DFT results

We ran r2SCAN shifted to the HSE06 gap on La7YAl8O24 (Pm-3m) and found that its n_∞ is 2.03, its electronic contribution to the dielectric constant is 4.13, its refractive index at 589 nm is 2.07, its Abbe number is 43, its direct absorption edge (α = 1 μm⁻¹) is 5.76 eV and its theoretical E_onset − E_g is 0.97 eV.
We ran r2SCAN shifted to the HSE06 gap on BaCa2CuF8 (P-1) and found that its n_∞ is 1.46, its electronic contribution to the dielectric constant is 2.14, its refractive index at 589 nm is 1.47, its zero-frequency electronic birefringence Δn(0) is 0.028, its birefringence value (Δn) at λ = 589 nm is 0.031 and its Abbe number is 95.
When SrCd4O5 (I4/m) is calculated with r2SCAN shifted to the HSE06 gap, the n_∞ is 2.16, the electronic contribution to the dielectric constant is 4.69, the refractive index at 589 nm is 2.28, the zero-frequency electronic birefringence Δn(0) is 0.014, the birefringence value (Δn) at λ = 589 nm is 0.004 and the direct absorption edge (α = 1 μm⁻¹) is 2.69 eV.
We ran r2SCAN+rVV10 shifted to the HSE06 gap on Ba2InTiS5 (Cmc2_1) and found that its n_∞ is 2.31, its electronic contribution to the dielectric constant is 5.33, its refractive index at 589 nm is 2.43, its zero-frequency electronic birefringence Δn(0) is 0.080, its birefringence value (Δn) at λ = 589 nm is 0.150 and its direct absorption edge (α = 1 μm⁻¹) is 2.57 eV.
When Na4AgTeO6 (C2/c) is calculated with r2SCAN shifted to the HSE06 gap, the n_∞ is 1.92, the electronic contribution to the dielectric constant is 3.70, the refractive index at 589 nm is 2.04, the zero-frequency electronic birefringence Δn(0) is 0.246, the birefringence value (Δn) at λ = 589 nm is 0.378 and the direct absorption edge (α = 1 μm⁻¹) is 2.80 eV.
When Pb2IF3 (Cmcm) is calculated with r2SCAN shifted to the HSE06 gap, the n_∞ is 2.02, the electronic contribution to the dielectric constant is 4.07, the refractive index at 589 nm is 2.10, the zero-frequency electronic birefringence Δn(0) is 0.080, the birefringence value (Δn) at λ = 589 nm is 0.108 and the Abbe number is 17.
When K2GeSeS2 (P-1) is calculated with r2SCAN+rVV10 shifted to the HSE06 gap, the n_∞ is 2.01, the electronic contribution to the dielectric constant is 4.02, the refractive index at 589 nm is 2.08, the zero-frequency electronic birefringence Δn(0) is 0.157, the birefringence value (Δn) at λ = 589 nm is 0.184 and the Abbe number is 17.
We ran r2SCAN shifted to the HSE06 gap + spin-orbit coupling on Cs2RbPb2Cl7 (I4/mmm) and found that its n_∞ is 1.87, its electronic contribution to the dielectric constant is 3.51, its refractive index at 589 nm is 2.08, its zero-frequency electronic birefringence Δn(0) is 0.037, its birefringence value (Δn) at λ = 589 nm is 0.174 and its direct absorption edge (α = 1 μm⁻¹) is 2.14 eV.
When Ho2Ru2O7 (Fd-3m) is calculated with r2SCAN shifted to the HSE06 gap (remark: 4f levels left out), the n_∞ is 2.57, the electronic contribution to the dielectric constant is 6.60, the refractive index at 589 nm is 2.88, the direct absorption edge (α = 1 μm⁻¹) is 1.86 eV, the theoretical E_onset − E_g is 0.29 eV and the direct absorption edge (α = 10 μm⁻¹) is 2.04 eV.
When SrCa5Te6 (C2/m) is calculated with r2SCAN shifted to the HSE06 gap + spin-orbit coupling, the n_∞ is 2.41, the electronic contribution to the dielectric constant is 5.82, the refractive index at 589 nm is 2.60, the zero-frequency electronic birefringence Δn(0) is 0.000, the birefringence value (Δn) at λ = 589 nm is 0.000 and the direct absorption edge (α = 1 μm⁻¹) is 3.09 eV.
When Gd2IrO6 (P2_12_12_1) is calculated with r2SCAN shifted to the HSE06 gap, the n_∞ is 2.44, the electronic contribution to the dielectric constant is 5.94, the refractive index at 589 nm is 2.86, the zero-frequency electronic birefringence Δn(0) is 0.070, the birefringence value (Δn) at λ = 589 nm is 0.215 and the direct absorption edge (α = 1 μm⁻¹) is 2.26 eV.
We ran r2SCAN+U shifted to the HSE06 gap on Mn2OF3 (Cmcm) and found that its n_∞ is 2.20, its electronic contribution to the dielectric constant is 4.84, its refractive index at 589 nm is 4.31, its zero-frequency electronic birefringence Δn(0) is 0.496, its birefringence value (Δn) at λ = 589 nm is 1.666 and its direct absorption edge (α = 1 μm⁻¹) is 1.69 eV.
When Sr6CuRu2O12 (C2/m) is calculated with r2SCAN shifted to the HSE06 gap, the n_∞ is 2.27, the electronic contribution to the dielectric constant is 5.13, the refractive index at 589 nm is 2.42, the zero-frequency electronic birefringence Δn(0) is 0.148, the birefringence value (Δn) at λ = 589 nm is 0.233 and the direct absorption edge (α = 1 μm⁻¹) is 2.59 eV.
When SnS2 (P6_3/mmc) is calculated with r2SCAN+rVV10 shifted to the HSE06 gap, the n_∞ is 2.44, the electronic contribution to the dielectric constant is 5.97, the refractive index at 589 nm is 2.58, the zero-frequency electronic birefringence Δn(0) is 0.212, the birefringence value (Δn) at λ = 589 nm is 0.263 and the direct absorption edge (α = 1 μm⁻¹) is 2.93 eV. In experiments on SnS2 (CdI2 type, P-3m1), the refractive index is 2.72 (single crystal, at 2100 nm, in the basal plane, 300 K, reflectivity) and the size of the birefringence is 0.69 (single crystal, at 690 nm). In experiments on SnS2 (P-3m1), the electronic permittivity is 7.6 (in the basal plane, infrared reflectivity).
We ran r2SCAN shifted to the HSE06 gap on Na2SrNpF8 (I-4m2) and found that its n_∞ is 1.48, its electronic contribution to the dielectric constant is 2.18, its refractive index at 589 nm is 1.48, its zero-frequency electronic birefringence Δn(0) is 0.005, its birefringence value (Δn) at λ = 589 nm is 0.006 and its Abbe number is 82.
We ran r2SCAN+rVV10 shifted to the HSE06 gap on HoInSe2 (R-3m) and found that its n_∞ is 2.94, its electronic contribution to the dielectric constant is 8.67, its refractive index at 589 nm is 3.43, its zero-frequency electronic birefringence Δn(0) is 0.184, its birefringence value (Δn) at λ = 589 nm is 0.368 and its direct absorption edge (α = 1 μm⁻¹) is 2.15 eV.
When Fr4VS4 (P4_2/nmc) is calculated with r2SCAN+rVV10 shifted to the HSE06 gap, the n_∞ is 1.99, the electronic contribution to the dielectric constant is 3.94, the refractive index at 589 nm is 1.95, the zero-frequency electronic birefringence Δn(0) is 0.017, the birefringence value (Δn) at λ = 589 nm is 0.171 and the direct absorption edge (α = 1 μm⁻¹) is 2.01 eV.
We ran r2SCAN shifted to the HSE06 gap on NaPaTiO5 (C2/c) and found that its n_∞ is 1.85, its electronic contribution to the dielectric constant is 3.41, its refractive index at 589 nm is 1.88, its zero-frequency electronic birefringence Δn(0) is 0.031, its birefringence value (Δn) at λ = 589 nm is 0.033 and its Abbe number is 34.
We ran r2SCAN shifted to the HSE06 gap on Sr2GdTaO6 (P2_1/c) and found that its n_∞ is 1.97, its electronic contribution to the dielectric constant is 3.87, its refractive index at 589 nm is 2.00, its zero-frequency electronic birefringence Δn(0) is 0.010, its birefringence value (Δn) at λ = 589 nm is 0.011 and its Abbe number is 39.
We ran r2SCAN+rVV10 shifted to the HSE06 gap on BiCuF6 (C2/m) and found that its n_∞ is 1.97, its electronic contribution to the dielectric constant is 3.86, its refractive index at 589 nm is 2.11, its zero-frequency electronic birefringence Δn(0) is 0.288, its birefringence value (Δn) at λ = 589 nm is 0.444 and its Abbe number is 6.8.
When PbGaF5 (I4/m) is calculated with r2SCAN shifted to the HSE06 gap + spin-orbit coupling, the n_∞ is 1.66, the electronic contribution to the dielectric constant is 2.74, the refractive index at 589 nm is 1.68, the zero-frequency electronic birefringence Δn(0) is 0.015, the birefringence value (Δn) at λ = 589 nm is 0.016 and the Abbe number is 44.
When Li2AgZrF8 (I-4) is calculated with r2SCAN shifted to the HSE06 gap, the n_∞ is 1.63, the electronic contribution to the dielectric constant is 2.66, the refractive index at 589 nm is 1.70, the zero-frequency electronic birefringence Δn(0) is 0.026, the birefringence value (Δn) at λ = 589 nm is 0.024 and the direct absorption edge (α = 1 μm⁻¹) is 2.70 eV.
When BaAgCuS2 (Cmme) is calculated with r2SCAN shifted to the HSE06 gap, the n_∞ is 2.53, the electronic contribution to the dielectric constant is 6.39, the refractive index at 589 nm is 2.74, the zero-frequency electronic birefringence Δn(0) is 0.153, the birefringence value (Δn) at λ = 589 nm is 0.250 and the direct absorption edge (α = 1 μm⁻¹) is 2.61 eV.
When C12H12CdO6 (C2/c) is calculated with r2SCAN+rVV10 shifted to the HSE06 gap, the n_∞ is 1.91, the electronic contribution to the dielectric constant is 3.65, the refractive index at 589 nm is 2.08, the zero-frequency electronic birefringence Δn(0) is 0.222, the birefringence value (Δn) at λ = 589 nm is 0.423 and the Abbe number is 5.1.